First-principles data

Crystal, Symmetry, System, Functional, Remark, Number of unpaired electrons in the 0 charge state, Number of unpaired electrons in the -1 charge state
monoclinic ScYRb₂Te₄, P2/m, "missing Rb atom (VRb), 1a position with (x, y, z) = (0, 0, 0)", r²SCAN+rVV10 with HSE06 band edges, further charges may be stable, 1, 0.00